Computed values

CoIr<sub>2</sub>S<sub>4</sub> [Fd-3m] by r²SCAN => magnetic moment 0.00 μB per formula unit
CoNiPb<sub>2</sub>Zr<sub>2</sub> [P-4m2] by WC (remark: another spin order may be lower) => magnetic moment 0.65 μB/formula unit
Nb<sub>5</sub>Si<sub>2</sub> [P4<sub>2</sub>/nmc] by r²SCAN => total spin moment 0.00 μB/formula unit
TiPdSi [Pnma] by r²SCAN => total magnetic moment 0.00 μB per formula unit